First-principles data

- YPt2Sn in P6_3/mmc, +1.5% uniaxial strain along [1-100]: MS-PBEl calculated bandgap 0.0 eV
- Cs2Cd3Cl8 in C2/m: r2SCAN+rVV10 electron occupation of the 5p subshell per cesium atom 6.0, mean energy of the filled cesium 5p states measured from the valence band edge -6.03 eV, electron occupation of the 4d subshell per cadmium atom 10, mean energy of the filled cadmium 4d states measured from the valence band edge -6.32 eV, electron occupation of the 3p subshell per chlorine atom 5.7, mean energy of the filled chlorine 3p states measured from the valence band edge -1.15 eV
- Ca2CO4 in Pnma, on the lattice of Ca2SiO4: hybrid DFT (HSE06) calculated bandgap 4.9 eV
- Be19B2C9 in R3m: r2SCANh calculated bandgap 0.8 eV
- Cu17In9Ga9RhO36 in P3m1: r2SCANh calculated density 6.47 g/cc
- Ba2NbOS3 in Immm: DFT (r2SCAN) shear elastic modulus 38.5 GPa, Young's modulus E 98.3 GPa, Poisson's ratio ν 0.28, calculated density 4.88 g/cc, bulk modulus −V(∂P/∂V) 71.9 GPa, universal anisotropy 1.6
- Ta2CrGe3C6 in P3m1: MACE-MPA-0 (machine-learned potential) volume 13 Å3/atom
- ordered CuIn0.5Ga0.5S2 in I-4, electron carriers: r2SCAN+SOC (remark: The undoped crystal's own electrons and holes change the coefficient by 10 μV/K or more up to 10¹⁸ per cm³ at 900 K, and the second set's often at heavier doping and lower temperature too. Those values hang on the gap, and on giving electrons and holes the same relaxation time. r2SCAN usually makes a gap too narrow. HSE06 gives these bands a gap of 1.67 eV) Seebeck coefficient α for a doping density of 1e+18/cm³ at 600 K -340 uV/K, Seebeck coefficient α for a doping density of 1e+19/cm³ at 600 K -162 uV/K, Seebeck coefficient α for a doping density of 1e+20/cm³ at 600 K -55 uV/K
- SrMgAu5 in I-4m2: DFT (r2SCAN) average imaginary part of the interband relative permittivity (800–2500 nm) 35
- Mn3Be3C in Fd-3m: DFT (r2SCAN) formation energy from the elements -0.2 eV/atom
- CaO2 (calcium peroxide) in C2/c: DFT (r2SCAN) bulk elastic modulus 99 GPa
- Cs3BaPb2Po(CO3)2F3 in P3m1: hybrid DFT (HSE06) calculated bandgap 1.6 eV
- Y8NTe4Se3 in R-3m: r2SCAN+rVV10 average Y Bader charge 1.64 e, average N Bader charge -2.23 e, average Te Bader charge -1.44 e, average Se Bader charge -1.69 e
- Cs2TaSeBr5 in I4mm: r2SCAN+rVV10 m_e* in the ab plane 1.1 m0, m_e* along c 18 m0
- BaLa2Co in P-3m1: DFT (r2SCAN) Ba atomic magnetic moment μ(Ba) 0.22 Bohr magnetons
- MgTa2N4 in Cmcm: hybrid DFT (HSE06) calculated minimum direct energy gap 1.91 eV, calculated density 9.50 g/cc, formation energy ΔE_cp relative to the most competing phases 100 meV per atom
- Na3AcO3 in Pm-3m: DFT (r2SCAN) electron occupation of the 6d subshell per actinium atom 1.4, mean energy of the filled actinium 6d states measured from the valence band edge -2.15 eV, electron occupation of the 5f subshell per actinium atom 0.6, mean energy of the filled actinium 5f states measured from the valence band edge -1.50 eV, electron occupation of the 2p subshell per oxygen atom 5.0, mean energy of the filled oxygen 2p states measured from the valence band edge -1.53 eV
- CoFeSe2 in P-4m2: r2SCAN+rVV10 interlayer distance in the bulk crystal 5.55 angstrom, shortest interlayer contact 3.72 angstrom
- CaAuAl2 in Cmcm: DFT (r2SCAN) shear elastic modulus 46.3 GPa, Young's modulus E 114 GPa, Poisson's ratio ν 0.23, calculated density 6.01 g/cc, bulk modulus −V(∂P/∂V) 67.1 GPa, universal anisotropy 0.76
- AuCrSnSe3 in Cmcm: r2SCAN+SOC magnetic anisotropy constant K 0.11 MJ/m³, magnetic anisotropy energy (MAE) 0.098 meV per magnetic atom, magnetic anisotropy field H_K 1.1 T, magnetic hardness parameter 1.49, upper limit of the energy product 13 kJ/m³, net spin magnetization 0.25 T
- ScCrF5 in P21/c: r2SCAN+U Weiss temperature θ_W 12 K
- VO(SeO3) (vanadyl selenite) in P2_1/c, neutral vanadium vacancy, V-rich: r2SCAN+U ΔM_tot -5 Bohr magnetons
- amorphous Ga0.9In0.1O1.5 on 4H-SiC: DFT (r2SCAN) (remark: a learned potential made the glass) volumetric mass density of the gate dielectric 5.225 g/cc, ε_inf (insulator) 3.548
- BaSrMnS3 in Pnma: r2SCAN+rVV10 largest phonon frequency in the Brillouin zone 344 1/cm, average phonon wavenumber 170 1/cm, Θ_D from the first moment of the phonon DOS 326 K, width of the largest phonon bandgap 27 1/cm, zero-point vibrational energy (ZPVE) 31.6 meV per atom, c_v at 298 K 0.372 J/g·K